Calculations on Zr6CoCu (I4/mmm) with r2SCAN meta-GGA yield a T_Curie of 197 K, a T_MF of 256 K, a Weiss temperature of 256 K and a magnon band width of 204 meV.

With r2SCAN meta-GGA, we obtain for PdPt (I41/amd) a T_Curie of 427 K, a T_MF of 541 K, a Weiss temperature of 541 K and a magnon band width of 963 meV.